With GFN1-xTB (tight binding), we obtain for GeSn (F$\bar{4}$3m) a conventional cell volume of 226.3 Å³, a number of formula units Z of 4 and a volume per atom of 28.28 Å³.